Q: What does r2SCAN+rVV10 give for Ba4UN4 (C2/m)?
A: The magnetic moment is 0.38 μB/formula unit.

Q: What does PBEsol give for AlMnCrSb (P2$_{1}$, No. 4) (remark: another spin order may be lower)?
A: The net magnetic moment is 3.04 μB/formula unit.

Task: estimate the r²SCAN result for Sc$_{2}$O (P$\bar{3}$m1, No. 164).
Answer: magnetic moment 0.00 μB/formula unit

Task: estimate the r²SCAN result for SnPt$_{7}$Na$_{16}$H$_{16}$F$_{64}$ (C2/m, No. 12).
Answer: total magnetic moment 0.00 μB/formula unit